r2SCAN+rVV10 gives SnSrSeS (Pmm2, No. 25) a formation energy relative to the convex hull of 61 meV/atom, a cohesive energy of the solid of 4.22 eV/atom, a mass density of 4.70 g/cm³ and a formation energy with SOC of -1.417 eV/atom.

r2SCAN+rVV10 predicts that C₁₆H₁₈OS (P1̄, No. 2) has an energy separation between the two highest valence bands of 0.00 eV.

r2SCAN+rVV10 gives C₁₈H₁₇Cl₂NO₅ (P1, No. 1) an electron band mass of 3.20 m₀.

r2SCAN predicts that Mg₅CuO₆ (C2/m, No. 12) (at T = 300 K) has a lattice contribution to the thermal conductivity of 13 W m-1 K-1, a lattice contribution to thermal conductivity in the isotopically pure limit of 14 W m-1 K-1, a polycrystalline lattice thermal conductivity (100 nm grain size) of 8.0 W m-1 K-1, a thermal diffusivity α (lattice only) of 4.0 mm²/s, a volumetric heat capacity at constant volume of 3.36 MJ/(m³ K) and an anharmonic phonon linewidth as a percentage of phonon frequency (weighted by heat capacity) of 1.4.